Ba-Al-Au-Zn compound BaAl₂AuZn (I4mm) by r2SCAN+rVV10 -> unit cell volume (Z = 2) 223.1 Å³
BeLiVO4 (I-4) by GGA-PBEsol -> unit cell volume 154.9 Å³, number of atoms in the cell 14
KGdPo₂ (P6₃/mmc) by SCAN+rVV10 -> unit cell volume 301.7 Å³, number of atoms in the cell 8
Cd₃ZnS₃Se (Pmm2) by HSE -> unit cell volume 198.6 Å³, number of formula units Z 1, volume per atom 24.82 Å³
WCo3Al2 (P4/mmm) by EAM (force field) (remark: doubtful: it relaxed to a cell whose proportions differ from the given one's by over 8%) -> unit cell volume (Z = 1) 83.53 Å³, volume per atom 13.92 Å³
molybdenum beryllium boride Mo₅Be₂B₄ (Cmmm) by r²SCAN -> unit cell volume (Z = 2) 224.4 Å³
Sn4As3P (Pm-3m) by rev-vdW-DF2 -> unit cell volume 188.8 Å³, number of formula units Z 1, volume per atom 23.60 Å³
Si₃Ge (Fm-3m) by HSE03 -> unit cell volume 247.3 Å³, number of formula units Z 4